DFT results

Crystal & Symmetry & System & Functional & Remark & Result \\
\hline
La6Mg23Ir & Fm-3m & - & r²SCAN & - & unscreened Drude plasma energy 2.08 eV; lowest plasmon frequency 10.90 eV; plasmonic quality factor −ε1/ε2 at 633 nm 0.80; solar energy absorption of an opaque layer 30 %; visible light transmission (VLT) through a 10 nm film 26 %; average imaginary part of the interband relative permittivity (800–2500 nm) 55 \\
GaCu3Ti2 & R-3m, No. 166 & in the unit cell of Sc2Cu3Ga & GGA-PBEsol & - & D(E) averaged from about 0.2 eV below to about 0.2 eV above EF 0.709 states/eV per atom; DOS spin polarization near EF 5.90 %; maximum local spin moment 1.127 Bohr magnetons \\
PbAg2SiTe4 & I-42m, No. 121 & in the unit cell of Ag2CdSiTe4 & r²SCAN & - & theoretical lowest direct bandgap 1.084 eV \\
Ga4Ru4Ca3 & I-43m, No. 217 & - & r²SCAN & - & stiffness coefficient c11 150 GPa; stiffness coefficient c12 72.5 GPa; stiffness coefficient c44 45.0 GPa \\
bixbyite In2O3 & Ia-3 & Mo on In's site next to interstitial F & PBE0 & - & (0/+) CTL above the VBM 2.93 eV \\
MnAl0.5Ir0.5 & P4/mmm, No. 123 & random alloy & r²SCAN & - & mean atomic volume 14 Å³ per atom \\
GaZn2NO2 & Cmc21, No. 36 & gallium-site cadmium, substituted fraction x = 1/6 & r²SCAN+rVV10 & - & ΔE_sub 4.0 eV \\
beta-tellurium monoiodide & - & - & r²SCAN+rVV10 & - & b-axis electron effective mass 0.17 m_e; a-axis electron effective mass 0.40 m_e; effective mass of electrons along the ab-plane normal 5.9 m_e \\
VAg2TlCl6 & P1, No. 1 & - & r²SCAN+U+rVV10 shifted to the HSE06 gap & - & index of refraction at 589 nm along a principal axis tilted 26° from b 2.09; refractive index at 589 nm nearly normal to the bc plane 2.17; refractive index (589 nm, 7° from c) 2.20 \\
PtAg2I6 & P-31m, No. 162 & - & r²SCAN+rVV10 & - & main component Vzz of the EFG tensor at Ag 0.98 ×10²¹ V/m²; ηQ(Ag) 0.00; main component Vzz of the EFG tensor at I 73.9 ×10²¹ V/m²; ηQ(I) 0.12; I NQCC (absolute value) 1230 MHz; highest pure quadrupole resonance frequency of iodine 368 MHz \\
Rh2NbCa & P4/mmm, No. 123 & - & r²SCAN & - & Nb 4d orbital occupancy per atom 4.0; Nb 4d-band center vs. EF (occupied states) -3.43 eV; Rh 4d orbital occupancy per atom 8.4; Rh 4d-band center vs. EF (occupied states) -2.86 eV \\
43.4HfO$_{2}$·16.4Al$_{2}$O$_{3}$·15.1La$_{2}$O$_{3}$·25TiO$_{2}$ glass & - & - & r²SCAN+rVV10 & a learned potential made the glass; this method failed its lab check; its conductivities tend to be low & Allen–Feldman κ at 600 K 0.952 W/(m·K) \\
C8H5F3N2 & P32, No. 145 & - & r²SCAN+rVV10 & - & C 2p orbital occupancy per atom 2.6; band center ε_2p − E_VBM of occupied C states -4.97 eV; H 1s orbital occupancy per atom 0.6; band center ε_1s − E_VBM of occupied H states -5.98 eV; N 2p orbital occupancy per atom 3.3; band center ε_2p − E_VBM of occupied N states -5.08 eV \\
CsCl-type TlYb & - & - & r²SCAN & - & stiffness coefficient c11 61.2 GPa; stiffness coefficient c12 38.1 GPa; stiffness coefficient c44 36.1 GPa \\
InRuHf2 & P4/mmm, No. 123 & - & r²SCAN & - & Hf 5d orbital occupancy per atom 2.9; Hf 5d-band center vs. EF (occupied states) -2.61 eV; Ru 4d orbital occupancy per atom 7.3; Ru 4d-band center vs. EF (occupied states) -3.04 eV; In 5s orbital occupancy per atom 1.0; In 5s-band center vs. EF (occupied states) -6.31 eV \\
arsenic triselenide & P-1, No. 2 & - & HSE06 + spin-orbit coupling & - & undoped thermopower at 900 K with ∇T along the direction of best electrical conduction -245 uV/K; Seebeck coefficient S of the undoped material at 900 K along the axis of second-highest conductivity -78 uV/K; intrinsic Seebeck coefficient along the least conductive principal axis at 900 K 21 uV/K \\
WTiO4 & P2/m, No. 10 & - & r²SCAN+U & - & bulk modulus 242 GPa \\
zircon-type scandium vanadate & I41/amd, No. 141 & native oxygen interstitial, at the chemical potential limit most favorable to the defect & r²SCAN with HSE06 band edges & - & E_form at the VBM (q = +2) 1.47 eV; E_form at the VBM (q = +1) 1.67 eV; E_form at the VBM (q = 0) 2.69 eV; E_form at the VBM (q = -1) 5.78 eV; E_form at the VBM (q = -2) 8.32 eV \\
MnV2S4 & C2/m & - & r²SCAN & - & width of the fully spin-polarized energy window below the VBM 0.10 eV; opposite-spin conduction band edge above the CBM 0.30 eV \\
K2Cd2OSe2 & C2/m & - & LDA & without LO-TO splitting & highest-frequency Γ mode without LO–TO splitting 583 cm⁻¹ \\
Lu2ZrO5 & P-1 & no spin & r²SCAN & - & theoretical lowest direct bandgap 3.91 eV \\
Cs2AmAs2O8 & I41/amd, No. 141 & - & r²SCAN & - & saturation magnetic polarisation Js 0.24 T \\
Sr2AgIn2 & Amm2 & - & r²SCAN & - & average Bader charge of Sr 1.31 e; average Bader charge of Ag -0.82 e; average Bader charge of In -0.90 e \\
wurtzite beryllium oxide & - & electrons & PBEsol on HSE06 bands & - & total DOS mass md* at T = 300 K 0.59 m_e; effective density of states N_eff at 300 K 1.1 ×10¹⁹ per cm³; modelled thermopower at 300 K for a carrier density of 1 × 10¹⁸ cm⁻³ -390 uV/K; calculated maximum power factor S²σ at T = 300 K 29 μW/(cm K²); high-frequency relative permittivity 2.90; low-frequency dielectric constant ε(0) 6.9 \\